Ta (space group Im-3m) was studied in PBE+D3, where its unit cell volume (2 atoms) equals 35.50 Å³. Within r2SCAN, I2MgO7 (space group C2) is found to have a unit cell volume (Z = 4) of 555.6 Å³ and a volume per atom of 13.89 Å³.